DFT results

Q: What does derived from a search for surface states (r²SCAN) give for Pb₆SiO₈ (F4̄3m, cubic) (remark: the crystal distorts in a learned potential)?
A: The semilocal Eg(surface)/Eg(bulk) is 97 %.